First-principles data

a-In0.55Zn0.24Zr0.21O1.485 by r2SCAN+rVV10 (remark: a learned potential made the glass) => Cahill-Pohl minimum thermal conductivity at 300 K 0.89 W/m·K, high-temperature k_min from the Cahill model 1.0 W/m·K, compressional wave velocity 5.02 km/s, transverse acoustic velocity 2.46 km/s
a-Sn0.54Hf0.26Si0.12W0.08O2.08 by r2SCAN+rVV10 (remark: a learned potential made the glass) => Cahill-Pohl minimum thermal conductivity at 300 K 0.88 W/m·K, high-temperature k_min from the Cahill model 0.97 W/m·K, compressional wave velocity 4.75 km/s, transverse acoustic velocity 2.47 km/s
a-Sb54Te46 by r2SCAN+rVV10 (remark: a learned potential made the glass; its conductivities tend to be high) => Cahill-Pohl minimum thermal conductivity at 300 K 0.25 W/m·K, high-temperature k_min from the Cahill model 0.25 W/m·K, compressional wave velocity 2.29 km/s, transverse acoustic velocity 1.24 km/s
a-Ag10Ge17S73 by r2SCAN+rVV10 (remark: a learned potential made the glass; its conductivities tend to be high) => Cahill-Pohl minimum thermal conductivity at 300 K 0.40 W/m·K, high-temperature k_min from the Cahill model 0.41 W/m·K, compressional wave velocity 3.00 km/s, transverse acoustic velocity 1.61 km/s
amorphous Sb31Ge11S33Se25 by r2SCAN+rVV10 (remark: a learned potential made the glass; its conductivities tend to be high) => Cahill-Pohl minimum thermal conductivity at 300 K 0.29 W/m·K, high-temperature k_min from the Cahill model 0.29 W/m·K, compressional wave velocity 2.39 km/s, transverse acoustic velocity 1.28 km/s
amorphous La50Sr50 oxide by r2SCAN+rVV10 (remark: a learned potential made the glass) => Cahill-Pohl minimum thermal conductivity at 300 K 0.60 W/m·K, high-temperature k_min from the Cahill model 0.63 W/m·K, compressional wave velocity 4.03 km/s, transverse acoustic velocity 2.03 km/s
a-Zr0.8Hf0.2O2 by r2SCAN+rVV10 (remark: a learned potential made the glass) => Cahill-Pohl minimum thermal conductivity at 300 K 1.0 W/m·K, high-temperature k_min from the Cahill model 1.2 W/m·K, compressional wave velocity 5.60 km/s, transverse acoustic velocity 2.92 km/s
amorphous Ge14Te50Se36 by r2SCAN+rVV10 (remark: a learned potential made the glass; the alloy has partly unmixed; its conductivities tend to be high) => Cahill-Pohl minimum thermal conductivity at 300 K 0.23 W/m·K, high-temperature k_min from the Cahill model 0.24 W/m·K, compressional wave velocity 2.12 km/s, transverse acoustic velocity 1.16 km/s
amorphous Pb26Al17Bi12Te45 oxide by r2SCAN+rVV10 (remark: a learned potential made the glass) => Cahill-Pohl minimum thermal conductivity at 300 K 0.48 W/m·K, high-temperature k_min from the Cahill model 0.50 W/m·K, compressional wave velocity 2.78 km/s, transverse acoustic velocity 1.54 km/s
a-Nb0.71La0.29O2.21 by r2SCAN+rVV10 (remark: a learned potential made the glass) => Cahill-Pohl minimum thermal conductivity at 300 K 0.82 W/m·K, high-temperature k_min from the Cahill model 0.90 W/m·K, compressional wave velocity 4.70 km/s, transverse acoustic velocity 2.37 km/s
a-C41N13O7Si39 (density 2.547 g/cm³) by r2SCAN+rVV10 (remark: a learned potential made the glass) => Cahill-Pohl minimum thermal conductivity at 300 K 1.5 W/m·K, high-temperature k_min from the Cahill model 2.2 W/m·K, compressional wave velocity 9.44 km/s, transverse acoustic velocity 5.66 km/s
a-Ge0.46Te0.54O2 by r2SCAN+rVV10 (remark: a learned potential made the glass) => Cahill-Pohl minimum thermal conductivity at 300 K 0.64 W/m·K, high-temperature k_min from the Cahill model 0.67 W/m·K, compressional wave velocity 3.44 km/s, transverse acoustic velocity 1.95 km/s
a-In0.59Ga0.22Al0.19O1.5 by r2SCAN+rVV10 (remark: a learned potential made the glass) => Cahill-Pohl minimum thermal conductivity at 300 K 0.96 W/m·K, high-temperature k_min from the Cahill model 1.1 W/m·K, compressional wave velocity 5.21 km/s, transverse acoustic velocity 2.68 km/s
a-In0.45Ga0.28Ge0.27O1.635 by r2SCAN+rVV10 (remark: a learned potential made the glass) => Cahill-Pohl minimum thermal conductivity at 300 K 0.92 W/m·K, high-temperature k_min from the Cahill model 1.0 W/m·K, compressional wave velocity 4.96 km/s, transverse acoustic velocity 2.58 km/s
a-Si0.37B0.34P0.29O1.975 by r2SCAN+rVV10 (remark: a learned potential made the glass) => Cahill-Pohl minimum thermal conductivity at 300 K 0.98 W/m·K, high-temperature k_min from the Cahill model 1.1 W/m·K, compressional wave velocity 5.00 km/s, transverse acoustic velocity 3.02 km/s
a-Sn0.57Zn0.27Mg0.16O1.57 by r2SCAN+rVV10 (remark: a learned potential made the glass) => Cahill-Pohl minimum thermal conductivity at 300 K 0.99 W/m·K, high-temperature k_min from the Cahill model 1.1 W/m·K, compressional wave velocity 5.24 km/s, transverse acoustic velocity 2.76 km/s